First-principles data

DFT (PBEsol) run on rhombohedral Si3Sn7 (space group R3m, rhombohedral) finished: volume of the conventional unit cell (hexagonal axes) = 899.8 Å³, number of atoms in the cell = 30
PBE+D3(BJ) run on orthorhombic CdO4Sn2Zn (space group Pmm2, orthorhombic) finished: volume of the conventional unit cell (8 atoms) = 135.9 Å³
DFT (r2SCAN) run on cubic AlPt2Ti (space group Fm-3m, cubic) finished: unit cell volume (16 atoms) = 243.4 Å³, volume per atom = 15.21 Å³
hybrid DFT (HSE06) run on rhombohedral lithium hexafluoroaluminate (space group R3, rhombohedral) finished: cell volume V (hexagonal axes, 30 atoms) = 281.1 Å³
TM run on tetragonal BLaNRh (space group P4/nmm, tetragonal) finished: unit cell volume (8 atoms) = 111.3 Å³
PET-MAD-S 1.6 (machine-learned potential) run on Os (space group P63/mmc) finished: unit cell volume = 28.11 Å³, number of atoms in the cell = 2, volume per atom = 14.05 Å³
PET-OMAD-S (machine-learned potential) run on trigonal Al3Cu3Ir2 (space group P3m1, trigonal) finished: unit cell volume (8 atoms) = 113.1 Å³
DFT (r2SCAN) run on monoclinic CaCeLi6N4 (space group P2/m, monoclinic) finished: unit-cell volume (Z = 1) = 121.8 Å³, volume per atom = 10.15 Å³